DFT results

Y₂OS₂ (P4/nmm) by rVV10 → bulk modulus 78 GPa